Calculated properties

| Formula | Space group | Case | Theory | Remark | Result |
|---|---|---|---|---|---|
| Ge(SeO3)2 | Pa-3, #205 | S_{O}, at the chemical potential limit most favorable to the defect | r²SCAN with HSE06 band edges | further charges may be stable | formation energy with Fermi level in mid gap 3.29 eV |
| V2Co | I4/mcm, #140 | constrained to the Nb2Co lattice | PBEsol | - | density of states within about 0.2 eV of the Fermi level 1.538 states/eV per atom |
| Ca2BiAs2 | P4/mbm, #127 | - | r²SCAN+rVV10 | - | quadrupole coupling size (Bi) 605 MHz; highest NQR line (Bi) 101 MHz; field gradient Vzz (As) 18.5 ×10²¹ V/m²; field gradient's asymmetry (As) 0.12; quadrupole coupling size (As) 139 MHz; highest NQR line (As) 69.9 MHz |
| Rb2SeI2Br4 | I4/m | - | r²SCAN+rVV10 shifted to the HSE06 gap | - | computed onset above band gap 0.35 eV; onset of direct absorption at 10 per μm 2.44 eV; direct absorption at 589 nm 0.00 per μm; efficiency of an ideal solar cell 0.5 μm thick by direct absorption 14.5 % |
| Ni5Si3 | I4cm, #108 | - | r2SCAN | - | nearest neighbours (Ni–Si) 2.28 Å |
| Y4Ti3SnO14 | R-3m | - | r2SCAN | - | r2SCAN gap without the coupling 3.51 eV |
| KHgF3 | Pm-3m, #221 | conduction-band electrons | HSE06 with spin–orbit coupling | - | Seebeck coefficient at 600 K (doping 1e+18 per cm³) -462 μV/K; Seebeck coefficient at 600 K (doping 1e+19 per cm³) -268 μV/K; Seebeck coefficient at 600 K (doping 1e+20 per cm³) -102 μV/K |
| Bi3InO6 | R-3, #148 | V_{O}, crystallographic site 18f, atomic coordinates (0.06, 0.2, 0.39) | DD-RSH-CAM | further charges may be stable | transition level above valence band (+2/0) 2.49 eV; transition level below conduction band (+2/0) 1.52 eV |